Computed values

TiVN$_{2}$ (No. 166), SL with (m, n) = (2, 2); PET-OMat-S (machine-learned potential); average volume per atom: 9 A^3/atom